## Cs2BaNpO6 (space group Fm-3m)
r²SCAN results
m(Np): 0.04 μB
m(O): 0.14 μB

## TlCrTiCl6 (space group C2/c)
r2SCAN+U+rVV10 results
m(Cr): 3.44 μB
m(Ti): 0.84 μB

## Ta6PtSb (space group Pm-3)
r²SCAN results
m(Ta): 0.09 μB
m(Pt): 0.12 μB

## NiRhO4 (space group P2/m)
r2SCAN+U results
m(Ni): -1.06 μB
m(Rh): 0.47 μB

## CoHC5O4 (space group C2/m)
r²SCAN results
m(Co): 2.55 μB

## K2Eu(CO3)2 (space group R-3m)
r²SCAN results
m(Eu): 6.73 μB

## CdGaWO5 (space group C2/c)
r2SCAN+U results
m(W): 0.45 μB

## TiCrMnIr (space group F-43m)
r²SCAN results
m(Ti): 0.46 μB
m(Cr): -2.65 μB
m(Mn): 3.84 μB
m(Ir): 0.28 μB

## Ba2NpCl8 (space group C2/m)
r2SCAN+rVV10 results
m(Np): 2.90 μB

## Yb2O2(CN2) (space group P-3m1)
r²SCAN results
m(Yb): 0.93 μB
m(O): 0.04 μB

## Li2Tl2IrO6 (space group C2/m)
r²SCAN results
m(Ir): 0.50 μB

## CoNi4 (space group I4/m)
r²SCAN results
m(Co): 2.01 μB
m(Ni): 0.79 μB

## FeCr2TiO6 (space group P1)
r2SCAN+U results
m(Fe): -3.34 μB

## Fe14NiIr (space group Cmmm)
r²SCAN results
m(Ni): 1.07 μB
m(Ir): 0.75 μB

## Ni12IrPt3 (space group P4/mmm)
r²SCAN results
m(Ir): 0.83 μB

## Li4GdBiO6 (space group C2)
r²SCAN results
m(Gd): 6.84 μB

## LaCu3Ti4O12 (space group Im-3)
r2SCAN+U results
m(Cu): 0.51 μB
m(O): 0.05 μB

## CsFePdF6 (space group P312)
r2SCAN+U results
m(Fe): 4.09 μB
m(Pd): -1.42 μB

## RbLi4Ag3F12 (space group Im-3)
r²SCAN results
m(Ag): 0.37 μB
m(F): 0.07 μB

## EuNi2 (space group Fd-3m)
r²SCAN results
m(Eu): 6.81 μB
m(Ni): -0.29 μB

## K3La2CeO6 (space group C2/m)
r2SCAN+U results
m(Ce): 0.93 μB

## K2InTiCl6 (space group P-1)
r2SCAN+U+rVV10 results
m(Ti): 0.83 μB

## CoRh5 (space group P-3m1)
r²SCAN results
m(Co): 2.19 μB

## TiV5Mo2 (space group I4/mmm)
r²SCAN results
m(Ti): 0.57 μB
m(Mo): -0.20 μB

## Rb2Ac2PaSe6 (space group C2/m)
r2SCAN+rVV10 results
m(Pa): 0.97 μB

## NaCuCoO4 (space group P2/m)
r2SCAN+U results
m(Cu): 0.53 μB
m(Co): -0.04 μB

## Na2TiV2S6 (space group C2/m)
r²SCAN results
m(Ti): 0.21 μB
m(V): 1.67 μB

## Ni2Pt (space group Pnma)
r²SCAN results
m(Pt): 0.37 μB

## NiPdCu (space group I4mm)
r²SCAN results
m(Ni): 0.80 μB

## Cs2NpBr8 (space group C2/m)
r2SCAN+rVV10 results
m(Np): 2.97 μB

## Zr2Fe (space group I4/mcm)
r²SCAN results
m(Zr): -0.18 μB
m(Fe): 2.26 μB

## MnFeGe (space group Pnma)
r²SCAN results
m(Mn): 3.11 μB
m(Fe): 2.51 μB
m(Ge): -0.15 μB